Computed values

Within r2SCAN, MnIrPtZn [P4mm, tetragonal] is found to have a conventional cell volume of 111.6 Å³ and a number of atoms in the cell of 8.

W₂RuPt [Pmmm, orthorhombic] was studied in MACE-MPA-0 (machine-learned potential), where its unit cell volume (Z = 1) equals 61.42 Å³.

Within PBEsol, Li₂PdO₂ [Immm, orthorhombic] is found to have a unit cell volume (10 atoms) of 102.4 Å³.

KGaSb [Pmmn] was studied in r2SCAN+rVV10, where its volume of the unit cell (6 atoms) equals 186.8 Å³.

AlB₂ [P6/mmm, hexagonal] was studied in PET-OMAD-S (machine-learned potential), where its unit cell volume (Z = 1) equals 25.37 Å³.

Within PBE0, Hg₂GePbP₄ [I4̄, tetragonal] is found to have a unit cell volume of 391.2 Å³ and a number of formula units Z of 2.

WMn2Al [Fm-3m] was studied in SevenNet-0 (machine-learned potential), where its unit cell volume equals 206.0 Å³, its number of formula units Z equals 4 and its volume per atom equals 12.87 Å³.

CaSi₂ [Cmmm, orthorhombic] was studied in r2SCAN, where its unit cell volume equals 124.1 Å³, its number of atoms in the cell equals 6 and its volume per atom equals 20.69 Å³.

Ni₃O₂(O₂)₃ [R3̄, rhombohedral] was studied in r2SCAN, where its unit cell volume (hexagonal axes) equals 299.3 Å³ and its number of atoms in the cell equals 33.

Mo2S5 [C2/m] was studied in r2SCAN+rVV10, where its cell volume (84 atoms) equals 1603 Å³ and its volume per atom equals 19.08 Å³.

Within RPBE, ordered MoSi₀.₅Ge₁.₅ [Amm2, orthorhombic] is found to have a conventional cell volume (12 atoms) of 184.9 Å³.

Within r2SCAN, MnGeP₂ chalcopyrite is found to have a unit cell volume of 329.9 Å³, a number of atoms in the cell of 16 and a volume per atom of 20.62 Å³.

RbIn(CO₃)₂ [R3̄, rhombohedral] was studied in HSE06, where its unit cell volume (hexagonal axes, 30 atoms) equals 427.8 Å³.

Within HSEsol, LaOs₂ [P6₃/mmc, hexagonal] is found to have a volume of the conventional unit cell of 222.6 Å³, a number of formula units Z of 4 and a volume per atom of 18.55 Å³.

Within MS2, Rh2O3 [R-3c] is found to have a unit cell volume (hexagonal axes, Z = 6) of 317.1 Å³ and a volume per atom of 10.57 Å³.

Within r2SCAN, GaSnO3 [R-3] is found to have a conventional cell volume (hexagonal axes) of 325.5 Å³ and a number of atoms in the cell of 30.